Simulation summary

With r2SCAN+SOC, we obtain for AlCsF6V (Imma) a V orbital moment for magnetization along the b axis of -0.027 μ_B and a m_orb(V) for M ∥ c of -0.026 μ_B.

With r2SCAN+SOC, we obtain for Br5NiTl2 (I4mm) a m_orb(Ni) for M ∥ c of 0.035 μ_B and an orbital moment of Ni for a-axis magnetisation of 0.054 μ_B.

Calculations on Ni2FeGa (Fm-3m) with r2SCAN+SOC yield an orbital moment of Ni for a-axis magnetisation of 0.033 μ_B and an orbital moment of Fe for a-axis magnetisation of 0.039 μ_B.

With r2SCAN+SOC, we obtain for Co2FeMnP2 (Pmc21) a Fe orbital moment for magnetization along the b axis of 0.005 μ_B.

Calculations on Mg3O4V (Cmmm) with r2SCAN+SOC yield a V orbital moment for magnetization along the b axis of -0.021 μ_B and an orbital moment of V for a-axis magnetisation of -0.022 μ_B.

Calculations on B6Cr2Ta (P6/mmm) with r2SCAN+SOC yield a m_orb(Cr) for M ∥ c of 0.023 μ_B.

Calculations on Hf3VZn8 (R3m) with r2SCAN+SOC yield an orbital moment of V for a-axis magnetisation of -0.071 μ_B.

With r2SCAN+SOC, we obtain for FeNi (C2/m) a Ni orbital moment for magnetization along the b axis of 0.045 μ_B.